Calculated properties

With r2SCAN meta-GGA, we obtain for the 57Fe Mössbauer spectrum of ThPa2Fe (Cmcm) a Fe isomer shift relative to α-Fe of -0.52 mm/s, a Fe quadrupole splitting of -1.05 mm/s, an iron electric field gradient (Vzz) of -5.72 ×10²¹ V/m² and an asymmetry parameter of the electric field gradient at Fe of 0.81.

With r2SCAN meta-GGA, we obtain for the 57Fe Mössbauer parameters of trigonal YbFePoO6 (P-31c) a Fe isomer shift relative to α-Fe of 0.48 mm/s, a Fe quadrupole splitting of 1.29 mm/s, an iron electric field gradient (Vzz) of 7.75 ×10²¹ V/m², an asymmetry parameter of the electric field gradient at Fe of 0.12 and a local spin moment inside the Fe sphere of 1.02 μ_B.